| Crystal | Space group | Functional | Result |
|---|---|---|---|
| tetragonal Ir4Sc2Mg2B | I4/mmm | DFT-PBEsol | unit cell volume (18 atoms) 268.7 Å³ |
| orthorhombic LaBrI2 | Cmcm | HSE06+D3 | unit cell volume (Z = 4) 611.3 Å³; volume per atom 38.21 Å³ |
| In3Al2As2Bi3 | Imm2 | vdW-DF3-opt1 | unit cell volume 633.7 Å³; number of atoms in the cell 20; volume per atom 31.69 Å³ |
| rhombohedral RuTiCN | R3m | DFT-r2SCAN | unit cell volume (hexagonal axes, 12 atoms) 121.8 Å³ |
| Sc2CuGa3 | Pmm2 | DFT-PBEsol | unit cell volume (Z = 1) 99.66 Å³; volume per atom 16.61 Å³ |
| monoclinic Fe2TiZrH2 | C2/m | DFT-PBEsol | unit cell volume 240.8 Å³; number of atoms in the cell 24 |
| orthorhombic Al3P2As | Pmm2 | GFN1-xTB (tight binding) | unit cell volume (12 atoms) 257.2 Å³; volume per atom 21.44 Å³ |
| tetragonal RuMnSe2 | P-4m2 | rev-vdW-DF2 | unit cell volume (Z = 1) 79.69 Å³ |